Within r2SCAN, Bi6TiO8(PO4)2 (space group C2) (remark: signs depend on the cell's orientation) is found to have a piezoelectric stress coefficient (e34) of -1.08 C/m² and a piezoelectric stress coefficient (e36) of -0.50 C/m².

bastnaesite cerium fluorocarbonate was studied in r2SCAN+U and HSE06 (remark: signs depend on the cell's orientation), where its piezoelectric stress coefficient (e11) equals -0.63 C/m².

Within r2SCAN, Ag3CrO4F (space group P-43m) (remark: signs depend on the cell's orientation) is found to have a piezoelectric stress coefficient (e14) of 0.66 C/m².

Within r2SCAN, Al8SiO14 (space group Pmc21) (remark: signs depend on the cell's orientation) is found to have a piezoelectric stress coefficient (e15) of -0.17 C/m², a piezoelectric stress coefficient (e24) of 0.09 C/m², a piezoelectric stress coefficient (e31) of -0.13 C/m², a piezoelectric stress coefficient (e32) of 0.00 C/m² and a piezoelectric stress coefficient (e33) of -0.01 C/m².